Computed values

* Bi4Ta2O11 in #2: r²SCAN shear modulus 48 GPa, Young's modulus 122 GPa